First-principles data

Cd₂HgZnSTe₃ in Amm2 by PET-OMat-S (machine-learned potential) -> unit cell volume 513.5 Å³, number of formula units Z 2
ScRuCo₂C in P4/mmm by HISS (remark: doubtful) -> unit cell volume (Z = 1) 61.76 Å³
CdI2-type magnesium diiodide in P3̄m1 by r2SCAN -> unit cell volume (Z = 1) 108.9 Å³, volume per atom 36.31 Å³
palladium monoselenide in P6₃/mmc by PBEsol -> unit cell volume (4 atoms) 71.37 Å³, volume per atom 17.84 Å³
GeSb2Te4 in I-4m2 by PBEsol -> unit cell volume 429.5 Å³, number of atoms in the cell 14
zinc-blende boron monophosphide in F4̄3m by PBE+D3 -> unit cell volume (Z = 4) 92.56 Å³, volume per atom 11.57 Å³
FeNiRh₄S₈ in F4̄3m by optB88-vdW -> unit cell volume (Z = 4) 927.0 Å³, volume per atom 16.55 Å³
GaAl₂BSb₄ in Pm by MACE-MPA-0+D3(BJ) (machine-learned potential) -> unit cell volume 207.9 Å³, number of formula units Z 1